Simulation summary

Task: estimate the HSE06 result for hole-type charge carriers in In4GeS4 (space group Pa-3).
Answer: 300 K Seebeck coefficient when doped to 1e+18 carriers per cubic centimeter 615 uV/K, 300 K Seebeck coefficient when doped to 1e+19 carriers per cubic centimeter 417 uV/K and 300 K Seebeck coefficient when doped to 1e+20 carriers per cubic centimeter 225 uV/K

Task: estimate the r2SCAN result for Zr8Pd3Zn (space group P4/mmm).
Answer: theoretical bandgap 0.0 eV

Task: estimate the r2SCAN result for V3IrPt2 (space group Imma).
Answer: paramagnetic Curie–Weiss temperature -397 K

Q: What does r2SCAN give for Zr2Pt2AlSb (space group I-42d)?
A: The hole Fröhlich coupling constant is 0.524, the hole polaron binding energy is 14 meV and the effective LO phonon energy ħω_LO is 26 meV.

Task: estimate the r2SCAN+rVV10 with HSE06 band edges result for Lu2Si2O7 (110) on top of MgBr2 (0001).
Answer: valence band offset E_v(Lu2Si2O7) − E_v(MgBr2) 0.06 eV and conduction band offset E_c(Lu2Si2O7) − E_c(MgBr2) 1.33 eV

Task: estimate the r2SCAN result for ErCoH6 (space group R-3m) (remark: 4f levels left out).
Answer: energy above hull (E_hull) 2 meV/atom and calculated density 6.78 g/cm³

Task: estimate the r2SCAN+rVV10 result for BaIn2Te2S2 (space group Cccm).
Answer: volume 33 Å3/atom

Q: What does HSE06 give for RbZnSb (space group P-6m2)?
A: The theoretical lowest direct bandgap is 1.214 eV.

Task: estimate the PBEsol result for Au3Cu5 (space group Cmmm).
Answer: lowest q = 0 optical phonon frequency ν_opt (minus sign if imaginary) 64.56 1/cm

Q: What does r2SCAN+SOC give for electrons in Ca3Rh8B6 (space group Fmmm) (remark: The undoped crystal's own electrons and holes change the coefficient by 10 μV/K or more up to 10²¹ per cm³ at 300 K, up to 10²¹ at 600 K and up to 10²¹ at 900 K, and the second set's often at heavier doping and lower temperature too. Those values, of which some even have their sign reversed, hang on the overlap, and on giving electrons and holes the same relaxation time. r2SCAN can close a real gap)?
A: The maximum power factor per unit relaxation time (PF/τ) at 600 K is 0.014 ×10¹⁰ W/(m K² s) and the maximum power factor per unit relaxation time (PF/τ) at 900 K is 0.0063 ×10¹⁰ W/(m K² s).

Q: What does r2SCAN+rVV10 give for CsRbNiH6 (space group P3m1)?
A: The m_e* is 0.83 m_e.

Q: What does HSE06 give for AcUS4 (space group C2/c)?
A: The theoretical bandgap is 2.4 eV.

Task: estimate the r2SCAN result for the (0001) surface of BaSn2 (space group P-3m1).
Answer: work function 1.5 eV

Task: estimate the r2SCAN result for Zr3Ta2Ge3 (space group P6_3/mcm).
Answer: V_zz at the Zr nucleus -4.95 ×10²¹ V/m², η of the EFG at Zr 0.25, modulus of the zirconium nuclear quadrupole coupling e²Qq/h 21.1 MHz, highest-frequency Zr NQR line 6.24 MHz, V_zz at the Ta nucleus -16.6 ×10²¹ V/m² and η of the EFG at Ta 0.00

Q: What does r2SCAN give for VO(SeO4) (space group C2/c)?
A: The conduction-band effective mass along c is 0.56 m_e, the effective electron mass along a* is 8.8 m_e and the m_e* along b is 37 m_e.

Q: What does r2SCAN give for YbPo (space group Fm-3m)?
A: The modulus of rigidity (G) is 26 GPa and the Young's modulus (Y) is 63 GPa.

Q: What does HSE06 give for Cr6SnGe (space group P-6m2) ((1,1) superlattice)?
A: The density of states within about 0.4 eV of the Fermi energy is 0.441 states/eV per atom.

Task: estimate the r2SCAN+rVV10 result for RbAsSe2 (space group C2/c).
Answer: stiffness matrix element C46 0.1 GPa

Q: What does r2SCAN+rVV10 and r2SCAN give for Ba4TeSe3 (space group Pmmm)?
A: The hole Fröhlich coupling constant is 2.49, the hole polaron binding energy is 51 meV, the polaron mass for holes is 1.0 m_e and the effective LO phonon energy ħω_LO is 20 meV.

Q: What does r2SCAN give for HfZr2Ti (space group I-4m2)?
A: The V_zz at the Hf nucleus is -4.37 ×10²¹ V/m², the η of the EFG at Hf is 0.00, the modulus of the hafnium nuclear quadrupole coupling e²Qq/h is 356 MHz, the highest-frequency Hf NQR line is 76.3 MHz, the V_zz at the Ti nucleus is -0.63 ×10²¹ V/m² and the η of the EFG at Ti is 0.00.

Task: estimate the SCAN result for Cu2AuIn2 (space group P3m1).
Answer: density of states within about 0.2 eV of the Fermi energy 0.246 states/eV per atom

Q: What does r2SCAN+SOC give for Rh2NbIn (space group Fm-3m)?
A: The m_orb(Rh) for M ∥ a is 0.016 μB.

Task: estimate the r2SCAN+U+rVV10 result for FeH2C8O8F12 (space group P-1).
Answer: total magnetic moment per atom 0.1 Bohr magnetons per atom

Task: estimate the r2SCAN result for the dilute limit of Sn doping in D022 titanium trialuminide (remark: it replaces Al).
Answer: solution energy E_sol at solute saturation 0.19 eV and volume change 6.5 Å³ per solute atom